First-principles data

tetragonal Ga8MgCs3 in I-4m2 by DFT-PBEsol => net magnetic moment 0.00 μB/formula unit
rhombohedral BiBO3 in R-3c by DFT-r2SCAN => magnetic moment 0.00 μB/formula unit
monoclinic PdK2ICl4 in P2_1/c by DFT-r2SCAN => magnetic moment 0.00 μB/formula unit
orthorhombic ZnBa2S3 in Pnma by r²SCAN+rVV10 => net moment per formula unit 0.00 μB
Y3Ni6Zn5 in Immm by DFT-r2SCAN => net moment 0.00 μB/formula unit
tetragonal Au2AgMnS4 in I-42m by DFT-r2SCAN (remark: another spin order may be lower) => total magnetic moment 2.04 μB/formula unit
orthorhombic Ga2Mo in Fddd by DFT-r2SCAN => total magnetic moment 0.00 μB/formula unit
orthorhombic VOF2 in Ima2 by DFT-PBE => total spin moment 0.00 μB per formula unit
LiAs2O3Cl in Cm by r²SCAN+rVV10 => magnetic moment per formula unit 0.00 μB
tetragonal PuNTe in P4/nmm by DFT-r2SCAN (remark: another spin order may be lower) => total magnetic moment 3.45 μB/formula unit
rhombohedral SnGe3S4 in R3 by r²SCANh => total magnetic moment per formula unit 0.00 μ_B
LuAlCO in P63mc by DFT-r2SCAN => total spin moment 0.00 μB/formula unit